Computed values

Hf$_{2}$TiN$_{2}$ (space group P6$_{3}$mc) | r²SCAN | net magnetic moment 0.00 μB per formula unit
La$_{2}$Rh (space group R$\bar{3}$m) | r²SCAN (remark: the magnetic order is undecided) | total spin moment per formula unit 0.41 μB
PdHf$_{14}$ZrO$_{32}$ (space group P1) | r²SCAN | total magnetic moment 0.00 μB/formula unit
PuO (space group R$\bar{3}$m) | PBEsol+SOC | net moment 0.00 μB per formula unit
CsCrWN4 (space group R-3m) | r²SCAN | total spin moment per formula unit 1.00 μB
Fe$_{3}$Al$_{3}$Si$_{2}$ (space group P1) | r²SCAN | magnetic moment per formula unit 0.00 μB
Ni$_{4}$Sn$_{3}$Sb (space group Pmm2) | r²SCAN+rVV10 | total magnetic moment 0.00 μB per formula unit
YbAgGe (space group P-62m) | r²SCAN (remark: the magnetic order is undecided) | net magnetic moment per formula unit 0.42 μB